At the r2SCAN meta-GGA level, amorphous Ti90Al10 oxide (remark: a learned potential made the glass) shows an εs of 27.0.

At the r2SCAN meta-GGA level, non-crystalline germanium-antimony-selenium (5 at.% Ge, 33 at.% Sb and 62 at.% Se) (remark: a learned potential made the glass) shows an εs of 23.0.

According to r2SCAN meta-GGA, non-crystalline Si-Y-O (cation ratio Si:Y = 63:37) (remark: a learned potential made the glass) has an εs of 8.426.

At the r2SCAN meta-GGA level, non-crystalline In-Sn-Si-O (cation ratio In:Sn:Si = 74:20:6) (remark: a learned potential made the glass) shows an εs of 16.801.

At the r2SCAN meta-GGA level, non-crystalline In-Sn-Zn-W-O (cation ratio In:Sn:Zn:W = 31:27:25:17) (remark: a learned potential made the glass) shows an εs of 14.959.

According to r2SCAN meta-GGA, non-crystalline Ta-Al-Bi-O (cation ratio Ta:Al:Bi = 59:28:13) (remark: a learned potential made the glass) has an εs of 15.464.

According to r2SCAN meta-GGA, non-crystalline germanium-selenium-sulfur (20 at.% Ge, 48 at.% Se and 32 at.% S) (remark: a learned potential made the glass) has an εs of 7.432.

According to r2SCAN meta-GGA, non-crystalline Si31.6Al7.1Zr2.9O15.8N42.6 (remark: a learned potential made the glass) has an εs of 9.154.

At the r2SCAN meta-GGA level, non-crystalline Ti-Nb-Zn-O (cation ratio Ti:Nb:Zn = 71:19:10) (remark: a learned potential made the glass) shows an εs of 28.189.

According to r2SCAN meta-GGA, amorphous In76Sn17Hf7 oxide (remark: a learned potential made the glass) has an εs of 16.353.

According to r2SCAN meta-GGA, non-crystalline Si24.1Al10B6O34.7N25.1 (remark: a learned potential made the glass) has an εs of 6.271.

According to r2SCAN meta-GGA, non-crystalline (Al0.91Y0.09)2O3 (remark: a learned potential made the glass) has an εs of 9.759.